1. RbK2ZnH5 (space group I4/mcm): r2SCAN electron density of states mass 1.7 m_e, effective density of conduction states at 300 K 5.6e+19 per cm³, distance to the next conduction band 0.00 eV, hole mass 1.7 m_e, hole density of states mass 1.8 m_e, effective density of valence states at 300 K 5.9e+19 per cm³
2. RhCaSr3O6 (space group R-3c): r2SCAN bulk modulus 112 GPa
3. Li2Se(110) [Fm-3m]/Gd2O3(110) [Ia-3] interface: r2SCAN+rVV10 work of separation 1.01 J/m², shortest distance across 1.81 Å, interface dipole 1.12 eV
4. TaO5P (space group Pnma), vacant oxygen site (VO), Wyckoff position 4a (0, 0, 0): r2SCAN with HSE06 band edges (remark: further charges may be stable; By its imaginary polar vibration the perfect crystal would distort at 0 K, and these numbers are for the undistorted form) zero phonon line (hole capture at charge +1) 3.54 eV, relaxation energy (hole capture at charge +1) 1.20 eV, mean phonon energy (hole capture at charge +1) 102 meV, classical barrier to nonradiative capture (hole capture at charge +1) 1.15 eV, emission peak if radiative (hole capture at charge +1) 2.35 eV, emission width at 300 K (hole capture at charge +1) 0.84 eV